| Formula | Space group | Theory | Result |
|---|---|---|---|
| Ge3P4 | P63/m, no. 176 | PET-OMAD-S (machine-learned potential) | unit-cell volume (14 atoms) 318.5 Å³ |
| Cs2TiCl6 | Fm-3m | PET-OMat-S+D3(BJ) (machine-learned potential) | volume of the unit cell (Z = 4) 1081 Å³ |
| ordered In0.6Ga0.4P | I-4m2, no. 119 | DFT (PBE) | conventional cell volume (20 atoms) 482.4 Å³; volume per atom 24.12 Å³ |
| ordered Hf0.5Zr1.5TaN3 | C2, no. 5 | DFT (PBEsol) | cell volume V 269.7 Å³; number of atoms in the cell 24 |
| Ir2Ti2Lu | I4/mmm, no. 139 | DFT (PBEsol) | unit-cell volume 184.7 Å³; number of atoms in the cell 10; volume per atom 18.47 Å³ |
| cubic potassium hexahydridosilicate | Fm-3m, no. 225 | r2SCAN meta-GGA | volume of the conventional unit cell 466.6 Å³; number of atoms in the cell 36 |
| TiAu2 | I4/mmm | DFT (PBEsol) | volume of the unit cell 98.53 Å³; number of formula units Z 2; volume per atom 16.42 Å³ |
| WVSe2Te2 | P-6m2 | rev-vdW-DF2 | unit-cell volume (Z = 1) 135.1 Å³; volume per atom 22.52 Å³ |
| Hf5Ce2N9 | C2/m, no. 12 | r2SCAN meta-GGA | conventional cell volume (32 atoms) 409.0 Å³ |
| Pb4S2SeTe | Pm | DFT (PBEsol) | unit cell volume (8 atoms) 230.1 Å³ |
| ZrHf2S4Te2 | P3m1, no. 156 | vdW-DF3-opt2 | unit cell volume (Z = 1) 220.7 Å³ |
| hexagonal-diamond germanium | P63/mmc, no. 194 | PET-OMat-S (machine-learned potential) | conventional cell volume 95.85 Å³; number of atoms in the cell 4 |
| CoAgK2F6 | P21/c, no. 14 | r2SCAN+rVV10 | volume of the conventional unit cell 282.8 Å³; number of formula units Z 2 |
| Hg2Cd4S3Te3 | Cm, no. 8 | HISS | volume of the unit cell (24 atoms) 711.9 Å³ |
| HfTiCN | P4/mmm, no. 123 | DFT (PBE) | volume of the conventional unit cell (Z = 1) 44.22 Å³ |
| AuCu3-type Pt3Tm | - | r2SCAN meta-GGA | cell volume V (4 atoms) 66.84 Å³ |
| iron orthovanadate-I | - | r2SCAN+U | volume of the conventional unit cell 468.0 Å³; number of atoms in the cell 36; volume per atom 13.00 Å³ |
| TaO2I | Cmcm, no. 63 | optB86b-vdW | unit cell volume (Z = 4) 307.4 Å³ |
| Al2BAs3 | I-4m2 | DFT (PBEsol) | unit cell volume 235.7 Å³; number of atoms in the cell 12; volume per atom 19.64 Å³ |
| Fe2KCs2S4 | C2/m, no. 12 | r2SCAN meta-GGA | unit cell volume (18 atoms) 544.7 Å³ |
| Na2BiInS4 | P2/c | r2SCAN meta-GGA | volume of the unit cell (16 atoms) 355.7 Å³ |
| Ga2GeTe | I-42d, no. 122 | r2SCAN meta-GGA | unit-cell volume 424.3 Å³; number of atoms in the cell 16 |
| Cu2AsO4 | I41/amd, no. 141 | r2SCAN meta-GGA | volume of the conventional unit cell 317.5 Å³; number of atoms in the cell 28; volume per atom 11.34 Å³ |
| Be2MgF6 | C2, no. 5 | DFT (PBE) | volume of the unit cell 257.9 Å³; number of formula units Z 2 |